Computed values

PBE+D3(BJ) run on WSSe in P3̄m1, trigonal finished: volume of the unit cell (6 atoms) = 111.7 Å³
HSE06 run on PtCu in Pm3̄m, cubic finished: volume of the unit cell = 27.03 Å³, number of formula units Z = 1